Computed values

With r²SCAN+U, we obtain for Ce2 K3 O6 Y1 (C2/m) a unit cell volume (Z = 2) of 416.2 Å³.
With r²SCAN+D3(BJ), we obtain for Al1 As6 Ga7 P2 (R3) a unit cell volume (hexagonal axes, 48 atoms) of 964.8 Å³.
Calculations on Cl1 Cr1 Te1 (P3m1) with r²SCAN+rVV10 yield a unit cell volume (6 atoms) of 146.8 Å³.
With PET-MAD-S 1.6 (machine-learned potential), we obtain for As1 Mg1 P1 Sn1 (R3m) a unit cell volume (hexagonal axes) of 317.8 Å³, a number of formula units Z of 3 and a volume per atom of 26.49 Å³.
With DFT (r2SCAN), we obtain for Ag1 Np1 S4 Ti1 (Imma) a unit cell volume (Z = 4) of 627.8 Å³.
With DFT (r2SCAN), we obtain for Ag1 Al2 Au3 (C2/m) a unit cell volume of 409.7 Å³ and a number of atoms in the cell of 24.
Calculations on La1 Ni2 Si1 (R$\bar{3}$m) with PET-OMat-S (machine-learned potential) yield a unit cell volume (hexagonal axes) of 210.0 Å³ and a number of atoms in the cell of 12.
Calculations on Pt1 S1 Se1 (P3m1) with r²SCAN+rVV10 yield a unit cell volume (Z = 1) of 59.46 Å³.
With SevenNet-0+D3(BJ) (machine-learned potential), we obtain for Cu7 In1 O4 (P2/m) (remark: doubtful: it relaxed to a cell whose proportions differ from the given one's by over 8%) a unit cell volume of 157.2 Å³ and a number of atoms in the cell of 12.
Calculations on Au1 In4 Mn1 (I422) with DFT-PBEsol yield a unit cell volume of 253.6 Å³ and a number of atoms in the cell of 12.
Calculations on galena (PbS) (Fm$\bar{3}$m) with DFT-PBEsol yield a unit cell volume (8 atoms) of 209.2 Å³.
With CHGNet 0.3.0 (machine-learned potential), we obtain for Cd3 Mg1 O4 (Pm$\bar{3}$m) a unit cell volume of 103.0 Å³, a number of formula units Z of 1 and a volume per atom of 12.87 Å³.
Calculations on Hf1 O1 Zr1 (Cmmm) with r²SCAN+D3(BJ)-ATM yield a unit cell volume of 187.4 Å³, a number of atoms in the cell of 12 and a volume per atom of 15.61 Å³.
Calculations on Ni7 O10 (P2/m) with r²SCAN+U yield a unit cell volume (Z = 2) of 340.7 Å³.
With SevenNet-0 (machine-learned potential), we obtain for Co1 Fe5 Ga2 Ti4 (Amm2) a unit cell volume of 316.0 Å³, a number of formula units Z of 2 and a volume per atom of 13.17 Å³.
With r²SCAN+rVV10, we obtain for Hf1 S4 W1 (C2/m) a unit cell volume (Z = 2) of 238.1 Å³ and a volume per atom of 19.85 Å³.
With SevenNet-l3i5+D3(BJ) (machine-learned potential), we obtain for Ag8S3O (F-43m) a unit cell volume of 1152 Å³ and a number of formula units Z of 4.
Calculations on Al4P3Sb (Cm) with DFT (r2SCAN) yield a unit cell volume of 359.6 Å³ and a number of formula units Z of 2.
Calculations on Ti3Pd5 (Cmmm) with DFT (r2SCAN) yield a unit cell volume of 242.2 Å³ and a number of atoms in the cell of 16.
With DFT-PBEsol, we obtain for S2 Se1 Te3 Zn6 (P1) a unit cell volume of 284.5 Å³ and a number of atoms in the cell of 12.
Calculations on sulvanite-type Cu$_3$TaSe$_4$ (P$\bar{4}$3m) with DFT-PBEsol yield a unit cell volume of 175.1 Å³, a number of formula units Z of 1 and a volume per atom of 21.89 Å³.
With r²SCAN+U, we obtain for Co$_3$Cm$_5$NbO$_{13}$ (P2$_1$) a unit cell volume (44 atoms) of 563.6 Å³.
Calculations on Y2TiRh2 (C2/c) with DFT (r2SCAN) yield a unit cell volume (Z = 4) of 418.6 Å³.
Calculations on hexagonal close-packed Ru with revTPSS yield a unit cell volume (2 atoms) of 26.95 Å³ and a volume per atom of 13.47 Å³.
Calculations on Cu1 Ga1 S2 (P3m1) with DFT-PBEsol yield a unit cell volume of 73.73 Å³ and a number of formula units Z of 1.
Calculations on Ga1 In1 Ni4 Ti2 (P4/mmm) with PET-OMat-S (machine-learned potential) yield a unit cell volume of 109.9 Å³ and a number of formula units Z of 1.
Calculations on Au1 Gd4 N1 O4 (P$\bar{3}$m1) with DFT (r2SCAN) yield a unit cell volume (Z = 1) of 168.0 Å³.
With EAM (force field), we obtain for face-centered cubic Au a unit cell volume of 67.36 Å³ and a number of atoms in the cell of 4.
Calculations on Ag1 Al6 Cu1 (Fm$\bar{3}$m) with DFT-PBEsol yield a unit cell volume (Z = 4) of 500.2 Å³.
With r²SCAN+rVV10, we obtain for Ba3 Bi4 Li4 (Immm) a unit cell volume (22 atoms) of 662.2 Å³.
With r²SCAN+rVV10, we obtain for C2 S4 Si1 Ta3 (P$\bar{3}$m1) a unit cell volume (Z = 1) of 156.1 Å³.
Calculations on YRhAs (Pnma) with DFT (r2SCAN) yield a unit cell volume of 220.8 Å³, a number of atoms in the cell of 12 and a volume per atom of 18.40 Å³.